MoNbTi6Ge4 (space group C2/m, monoclinic) by DFT-r2SCAN -> unit cell volume 378.0 Å³, number of formula units Z 2
LuSm3 (space group P63/mmc, hexagonal) by DFT-r2SCAN -> unit-cell volume 266.6 Å³, number of formula units Z 2
Ta4WTiC6 (space group C2/m) by vdW-DF-cx -> unit cell volume 258.5 Å³, number of formula units Z 2
NbTaLu2O8 (space group I-4m2, tetragonal) by DFT-PBEsol -> volume of the unit cell 335.3 Å³, number of formula units Z 2, volume per atom 13.97 Å³